Computed values

- orthorhombic V3Rh4Pd [Pmma, No. 51]: r²SCAN shortest V–Rh distance 2.63 Å, shortest Rh–Pd distance 2.64 Å
- orthorhombic LaCu3Ga2 [Cmmm, No. 65]: r²SCAN NN Cu–Cu separation 2.53 Å, shortest Cu–Ga distance 2.60 Å, shortest La–Cu distance 3.03 Å
- LaY4Rh5 [P4/mmm]: r²SCAN shortest Y–Rh distance 2.94 Å, shortest La–Rh distance 3.10 Å
- Tl2Sc2TeS6 [C2/m]: r²SCAN+rVV10 shortest Sc–S distance 2.59 Å, shortest Te–S distance 2.64 Å, shortest Tl–S distance 3.14 Å